Computed values

At the r2SCAN meta-GGA level, RhIrPd (P-3m1) shows a Rh quadrupolar asymmetry parameter η_Q of 0.00, an electric field gradient V_zz at Pd of 1.65 ×10²¹ V/m², a Pd quadrupolar asymmetry parameter η_Q of 0.00, a magnitude of the Pd quadrupole coupling constant of 26.3 MHz and a highest Pd NQR frequency of 7.89 MHz.
According to r2SCAN meta-GGA, V4FeIr5 (P4/mmm) has a Fe quadrupolar asymmetry parameter η_Q of 0.98.
According to r2SCAN meta-GGA, NbMnPt2 (P4/mmm) has a Nb quadrupolar asymmetry parameter η_Q of 0.00, an electric field gradient V_zz at Mn of 1.28 ×10²¹ V/m² and a Mn quadrupolar asymmetry parameter η_Q of 0.00.
At the r2SCAN meta-GGA level, FeCo2Pt6 (Fmmm) shows a Fe quadrupolar asymmetry parameter η_Q of 0.05, an electric field gradient V_zz at Co of -3.89 ×10²¹ V/m², a Co quadrupolar asymmetry parameter η_Q of 0.06, a magnitude of the Co quadrupole coupling constant of 39.5 MHz and a highest Co NQR frequency of 8.46 MHz.